Simulation summary

At the r2SCAN level, lithium niobate-type magnesium titanium trioxide shows a depth of the self-trapped electron's level of 1.36 eV, an electron self-trapping energy of 0.50 eV and a self-trapping energy of an electron on a metal or metalloid of 0.50 eV.